According to PBE+D3(BJ), monoclinic AsBi₄BrSe₄ (No. 12) has a unit cell volume (Z = 2) of 568.4 Å³.